Calculated properties

At the r²SCAN with HSE06 band edges level, La_Ca in CaCN2 [R-3m] (remark: further charges may be stable) shows an emission linewidth at 300 K for hole capture by the -1 charge state of 0.77 eV.

At the r²SCAN+rVV10 with HSE06 band edges level, Li_Zn in ordered Mg0.5Zn0.5Se [R3m] (remark: further charges may be stable) shows a PL FWHM (300 K, electron capture, initial charge 0) of 0.41 eV.